La₄P₃O₄ in No. 38 by r²SCAN => ε″ (interband, 3 eV) 5.9, ε″ (interband, 5 eV) 5.4
Y₅MgSe₆ in No. 12 by r²SCAN => ε″ (interband, 0.5 eV) 87, ε″ (interband, 0.75 eV) 50, ε″ (interband, 1 eV) 18, ε″ (interband, 1.25 eV) 10, ε″ (interband, 1.5 eV) 6.0, ε″ (interband, 2 eV) 2.6
Zr3Cu3O in Fd-3m by r²SCAN => ε″ (interband, 0.5 eV) 92, ε″ (interband, 0.75 eV) 61, ε″ (interband, 1 eV) 43, ε″ (interband, 1.25 eV) 33, ε″ (interband, 1.5 eV) 23, ε″ (interband, 2 eV) 19
Mg₅Zr₃ in No. 123 by r²SCAN => ε″ (interband, 3 eV) 7.4, ε″ (interband, 5 eV) 4.0
Ba₂Ga₃Al₅ in No. 72 by r²SCAN => ε″ (interband, 3 eV) 18, ε″ (interband, 5 eV) 4.6
SrAgAl in No. 62 by r²SCAN => ε″ (interband, 3 eV) 7.9, ε″ (interband, 5 eV) 3.0
SrMg₂Ga₂ in No. 139 by r²SCAN => ε″ (interband, 0.5 eV) 26, ε″ (interband, 0.75 eV) 16, ε″ (interband, 1 eV) 12, ε″ (interband, 1.25 eV) 10, ε″ (interband, 1.5 eV) 20, ε″ (interband, 2 eV) 21
titanium diantimonide (TiSb₂) in No. 140 by r²SCAN => ε″ (interband, 3 eV) 28, ε″ (interband, 5 eV) 11
Rh₄AuIn₅ in No. 123 by r²SCAN => ε″ (interband, 0.5 eV) 45, ε″ (interband, 0.75 eV) 35, ε″ (interband, 1 eV) 29, ε″ (interband, 1.25 eV) 22, ε″ (interband, 1.5 eV) 17, ε″ (interband, 2 eV) 15
Ba2YPt4Sn3 in P-4m2 by r²SCAN => ε″ (interband, 0.5 eV) 58, ε″ (interband, 0.75 eV) 42, ε″ (interband, 1 eV) 23, ε″ (interband, 1.25 eV) 20, ε″ (interband, 1.5 eV) 21, ε″ (interband, 2 eV) 9.7
Sc₃SnB in No. 221 by r²SCAN => ε″ (interband, 0.5 eV) 17, ε″ (interband, 0.75 eV) 14, ε″ (interband, 1 eV) 13, ε″ (interband, 1.25 eV) 18, ε″ (interband, 1.5 eV) 20, ε″ (interband, 2 eV) 17
Sr₃Ni₂Ge₄ in No. 12 by r²SCAN => ε″ (interband, 0.5 eV) 44, ε″ (interband, 0.75 eV) 21, ε″ (interband, 1 eV) 14, ε″ (interband, 1.25 eV) 13, ε″ (interband, 1.5 eV) 9.8, ε″ (interband, 2 eV) 9.7
SrAg₂Sb₂ in No. 129 by r2SCAN+rVV10 => ε″ (interband, 3 eV) 16, ε″ (interband, 5 eV) 6.0
ScTaN₂ in No. 160 by r²SCAN => ε″ (interband, 3 eV) 12, ε″ (interband, 5 eV) 8.5
La6Mg2CO in Fm-3m by r²SCAN => ε″ (interband, 0.5 eV) 40, ε″ (interband, 0.75 eV) 16, ε″ (interband, 1 eV) 10, ε″ (interband, 1.25 eV) 18, ε″ (interband, 1.5 eV) 22, ε″ (interband, 2 eV) 17
CaCuZn2 in R3m by r²SCAN => ε″ (interband, 3 eV) 3.2, ε″ (interband, 5 eV) 5.4
Rh₆PtGa in No. 12 by r²SCAN => ε″ (interband, 0.5 eV) 195, ε″ (interband, 0.75 eV) 140, ε″ (interband, 1 eV) 104, ε″ (interband, 1.25 eV) 79, ε″ (interband, 1.5 eV) 57, ε″ (interband, 2 eV) 30
ZrRhPdSn in No. 216 by r²SCAN => ε″ (interband, 0.5 eV) 29, ε″ (interband, 0.75 eV) 31, ε″ (interband, 1 eV) 33, ε″ (interband, 1.25 eV) 18, ε″ (interband, 1.5 eV) 13, ε″ (interband, 2 eV) 14
Cs₂In₇Bi in No. 115 by r²SCAN => ε″ (interband, 0.5 eV) 46, ε″ (interband, 0.75 eV) 27, ε″ (interband, 1 eV) 21, ε″ (interband, 1.25 eV) 18, ε″ (interband, 1.5 eV) 17, ε″ (interband, 2 eV) 19
CaYCo₄ in No. 216 by r²SCAN => ε″ (interband, 3 eV) 9.9, ε″ (interband, 5 eV) 6.3
Cu₆Ag in No. 71 by r²SCAN => ε″ (interband, 0.5 eV) 28, ε″ (interband, 0.75 eV) 6.3, ε″ (interband, 1 eV) 2.6, ε″ (interband, 1.25 eV) 1.4, ε″ (interband, 1.5 eV) 0.93, ε″ (interband, 2 eV) 7.0
Sc₃FeC₄ in No. 71 by r²SCAN => ε″ (interband, 3 eV) 9.2, ε″ (interband, 5 eV) 8.0
Ti₂CuB₂ in No. 65 by r²SCAN => ε″ (interband, 0.5 eV) 35, ε″ (interband, 0.75 eV) 26, ε″ (interband, 1 eV) 25, ε″ (interband, 1.25 eV) 20, ε″ (interband, 1.5 eV) 20, ε″ (interband, 2 eV) 18
CaLa₂Ni in No. 63 by r²SCAN => ε″ (interband, 3 eV) 10, ε″ (interband, 5 eV) 4.4
LaPd₈Cu₄ in No. 139 by r²SCAN => ε″ (interband, 0.5 eV) 67, ε″ (interband, 0.75 eV) 48, ε″ (interband, 1 eV) 34, ε″ (interband, 1.25 eV) 27, ε″ (interband, 1.5 eV) 25, ε″ (interband, 2 eV) 20
B27-titanium monoboride by r²SCAN => ε″ (interband, 0.5 eV) 29, ε″ (interband, 0.75 eV) 16, ε″ (interband, 1 eV) 11, ε″ (interband, 1.25 eV) 12, ε″ (interband, 1.5 eV) 15, ε″ (interband, 2 eV) 18
TiNbSn₂Sb₂ in No. 99 by r²SCAN => ε″ (interband, 0.5 eV) 36, ε″ (interband, 0.75 eV) 20, ε″ (interband, 1 eV) 18, ε″ (interband, 1.25 eV) 14, ε″ (interband, 1.5 eV) 17, ε″ (interband, 2 eV) 23
ZrTiCS in No. 164 by r²SCAN => ε″ (interband, 3 eV) 9.5, ε″ (interband, 5 eV) 11
Sc₂AgAu in No. 225 by r²SCAN => ε″ (interband, 0.5 eV) 75, ε″ (interband, 0.75 eV) 21, ε″ (interband, 1 eV) 8.9, ε″ (interband, 1.25 eV) 5.9, ε″ (interband, 1.5 eV) 6.8, ε″ (interband, 2 eV) 4.9
ScAu₂Zn₄ in No. 136 by r²SCAN => ε″ (interband, 0.5 eV) 96, ε″ (interband, 0.75 eV) 54, ε″ (interband, 1 eV) 42, ε″ (interband, 1.25 eV) 29, ε″ (interband, 1.5 eV) 25, ε″ (interband, 2 eV) 19
Ta₂V₃Mn in No. 166 by r²SCAN => ε″ (interband, 3 eV) 20, ε″ (interband, 5 eV) 14
Sc4RhGa12 in Im-3m by r²SCAN => ε″ (interband, 0.5 eV) 109, ε″ (interband, 0.75 eV) 67, ε″ (interband, 1 eV) 43, ε″ (interband, 1.25 eV) 51, ε″ (interband, 1.5 eV) 32, ε″ (interband, 2 eV) 20